Q: What does DFT-r2SCAN give for Zn17Pu2 (#166) (remark: metallic, and in good metals electrons carry most of the heat)?
A: The bulk modulus divided by modulus of rigidity is 1.53, the longitudinal sound velocity is 4.37 km s⁻¹, the S-wave velocity VS is 2.59 km s⁻¹, the mean acoustic wave velocity is 2.87 km s⁻¹, the characteristic Debye temperature Θ is 341 K and the minimal lattice thermal conductivity (k_min) is 0.85 W/(m·K).

Q: What does DFT-r2SCAN give for Mn3MoB4 (#6)?
A: The μ0M is 1.17 T and the spin polarisation at the Fermi level is 11 %.

Q: What does DFT-r2SCAN give for NbZnF6 (#149)?
A: The maximum phonon wavenumber is 660 cm^-1, the arithmetic mean of the phonon frequencies is 268 cm^-1, the θD (from mean phonon frequency) is 515 K, the width of the largest phonon bandgap is 22 cm^-1, the zero-point energy is 49.9 meV per atom and the cv at 298 K is 0.621 J/g·K.

Q: What does DFT-r2SCAN give for BiAuLi2 (#216)?
A: The ε2 at 0.5 eV excluding the intraband (Drude) term is 24, the ε2 at 0.75 eV excluding the intraband (Drude) term is 19, the ε2 at 1 eV excluding the intraband (Drude) term is 16, the ε2 at 1.25 eV excluding the intraband (Drude) term is 15, the ε2 at 1.5 eV excluding the intraband (Drude) term is 13 and the ε2 at 2 eV excluding the intraband (Drude) term is 12.

Task: estimate the DFT-r2SCAN result for OsZrAs (#189).
Answer: unscreened free-carrier plasma energy ħω_p 3.05 eV, lowest unscreened intraband plasma energy over electric-field directions 2.10 eV, lowest plasmon frequency 21.89 eV, solar absorptance at zero transmittance 47 %, visible transmittance T_vis at a film thickness of 10 nm 20 % and energy width ΔE of the hyperbolic window 0.00 eV

Task: estimate the HSE06 with spin–orbit coupling result for holes in the valence band of Zn2Ca2P3 (#12).
Answer: maximum S²σ/τ at 300 K 8.2 ×10¹⁰ W/(m K² s), maximum S²σ/τ at 600 K 16 ×10¹⁰ W/(m K² s) and maximum S²σ/τ at 900 K 23 ×10¹⁰ W/(m K² s)

Task: estimate the DFT-r2SCAN result for ordered Cd0.5Zn0.5GeAs2 (#82).
Answer: average on-site harmonic force constant for cadmium 102 N/m, average on-site harmonic force constant for zinc 92 N/m, average on-site harmonic force constant for germanium 179 N/m and average on-site harmonic force constant for arsenic 161 N/m

Task: estimate the DFT-r2SCAN result for a neutral interstitial Li atom in ordered Sn0.0625Ge0.375Si0.5625 (#6) (32-atom cell, from the pure elements).
Answer: energy of formation 0.2 eV

Q: What does r2SCAN+rVV10 shifted to the HSE06 gap give for C11H8N2 (P-1)?
A: The calculated absorption onset energy minus bandgap is 0.08 eV, the direct-transition absorption onset at α = 10 × 10⁴ cm⁻¹ is 3.28 eV, the 589 nm absorption coefficient due to k-conserving transitions is 0.00 per μm and the ideal solar cell efficiency for a 0.5 μm thick absorber with direct absorption only is 2.3 %.

Task: estimate the DFT-r2SCAN result for Ga2ZnTi3 (#123).
Answer: relative change in magnetic moment per unit volumetric strain, (dM/M)/(dV/V) 0.94 and bulk modulus of elasticity 121 GPa

Task: estimate the DFT-r2SCAN result for ordered Ga0.5Al0.5N (#8) (remark: without LO-TO splitting).
Answer: highest phonon wavenumber at q = 0 (without LO–TO splitting) 725 cm^-1

Q: What does DFT-HSE06 give for InPbNaCl6 (#163)?
A: The calculated direct gap Eg^dir is 4.26 eV, the calculated electronic band gap Eg with SOC included is 3.79 eV and the calculated minimum vertical band gap in the presence of SOC is 3.79 eV.

Task: estimate the DFT-r2SCAN result for Tl3YB2O6 (#164).
Answer: energy separation ΔE to the next valence band 0.18 eV

Task: estimate the r2SCAN+SOC result for PtSrTe (#109).
Answer: calculated band gap 0.0 eV

Task: estimate the DFT-r2SCAN result for Ti3O3N2 (#8).
Answer: electron effective mass m* 1.00 mₑ

Q: What does r2SCAN+rVV10 give for Pb3O2(SeO3) (Cmc21)?
A: The single-layer ionisation potential is 5.74 eV, the monolayer electron affinity is 2.18 eV, the geometric thickness of one layer (without vdW radii) is 5.18 Å, the centre-to-centre layer separation in the crystal is 5.32 Å and the min. interlayer contact length is 2.84 Å.

Task: estimate the DFT-r2SCAN result for MgPd12Al3 (P4/mmm).
Answer: color coordinate L* 84, a* coordinate in CIELAB color space -2, CIELAB b* (+ yellow, − blue) 2 and chroma in the CIE L*a*b* colour space 3

Q: What does DFT-r2SCAN give for InCdBr3 (#62)?
A: The electronic contribution to the dielectric constant from r2SCAN is 4.65.

Q: What does r2SCAN+rVV10 with HSE06 band edges give for Ia-3 Dy2O3(110) on R3m GeTe(11-20) (remark: 4f levels left out)?
A: The valence-band edge of the film above that of the substrate is -3.09 eV and the conduction-band edge of the film above that of the substrate is 1.70 eV.

Task: estimate the r2SCAN+rVV10 result for As2Te5 (#12) (at 300 K) (remark: metallic, and in good metals electrons carry most of the heat; the lattice part leaves out scattering by electrons, so may be too high).
Answer: a-axis lattice thermal conductivity 0.79 W/(m·K), phonon thermal conductivity along b 2.9 W/(m·K) and c-axis lattice thermal conductivity 0.71 W/(m·K)

Task: estimate the DFT-r2SCAN result for amorphous Mo37W63 (remark: a learned potential made the glass; some cells are partly ordered; this method failed its lab check).
Answer: total thermal conductivity (300 K) 6.64 W/(m·K), electronic thermal conductivity at 300 K 6.04 W/(m·K) and κ_lat at T = 300 K 0.60 W/(m·K)

Task: estimate the DFT-r2SCAN result for PtZr6O (#2).
Answer: nearest-neighbour bond length d(Zr–O) 2.19 Å and nearest-neighbour bond length d(Zr–Pt) 2.71 Å

Task: estimate the r2SCAN with HSE06 band edges result for a lattice vacancy in Si (remark: In silicon so small a cell misses the pairing of the vacancy's bonds, so +1 comes out stable, which it isn't, and in r2SCAN the levels were 0.4 eV off).
Answer: PL band width W(300 K) for electron capture by the +1 state 0.32 eV

Task: estimate the DFT-r2SCAN result for BiIr2Zr2As (#6).
Answer: formation energy relative to the convex hull 30 meV per atom, cohesive energy per atom 6.03 eV per atom, mass density 11.36 g cm⁻³ and formation energy per atom including spin-orbit coupling -0.859 eV per atom